Computed values

With r2SCAN+rVV10, we obtain for Sc3In3HfSe8 (R-3m) a formation enthalpy of -1.40 eV atom⁻¹.
With PBEsol, we obtain for PdNiIn2 (Fm-3m) a formation enthalpy of -0.30 eV atom⁻¹.
Calculations on NaNpGeO5 (C2/c) with r2SCAN yield a formation enthalpy of -2.52 eV atom⁻¹.
With r2SCAN+U, we obtain for BaTm2NiO5 (Pnma) a formation enthalpy of -3.22 eV atom⁻¹.
With LDA, we obtain for Sc3InSe3S3 (R3) (remark: doubtful: it includes the strain energy of another functional's geometry) a formation enthalpy of -1.50 eV atom⁻¹.
Calculations on Na4AlGa3P4H4 (Cm) with PBEsol+D3 (remark: doubtful: it includes the strain energy of another functional's geometry) yield a formation enthalpy of -0.45 eV atom⁻¹.
With optB86b-vdW, we obtain for 2-MnP4 (P-1) a formation enthalpy of -0.42 eV atom⁻¹.
With optB88-vdW, we obtain for Y3Zn2CdIn6 (C2/m) (remark: doubtful: it includes the strain energy of another functional's geometry) a formation enthalpy of -0.41 eV atom⁻¹.
Calculations on SrCaNI (P6_3mc) with PET-OMat-S (machine-learned potential) yield a formation enthalpy of -1.20 eV atom⁻¹.
Calculations on Zr2AgZn (P4mm) with r2SCAN yield a formation enthalpy of -0.13 eV atom⁻¹.
Calculations on Ti6CoAg (I4/mmm) with LDA (remark: doubtful: it includes the strain energy of another functional's geometry) yield a formation enthalpy of -0.05 eV atom⁻¹.
With TM, we obtain for Y3Sc3C2 (C2/m) (C2/m order with 50% unlike pairs) (remark: doubtful: it includes the strain energy of another functional's geometry) a formation enthalpy of -0.26 eV atom⁻¹.
With r2SCAN+rVV10, we obtain for Sr2Cu3O5 (Cmmm) a formation enthalpy of -1.75 eV atom⁻¹.
Calculations on Hf2Ni3Si4 (Cmce) with r2SCAN yield a formation enthalpy of -0.76 eV atom⁻¹.
With PET-OMat-S (machine-learned potential), we obtain for Ti5MoC6 (C2/m) a formation enthalpy of -0.78 eV atom⁻¹.
With TM, we obtain for RbO8 (C2/m) (remark: doubtful: it includes the strain energy of another functional's geometry) a formation enthalpy of -0.37 eV atom⁻¹.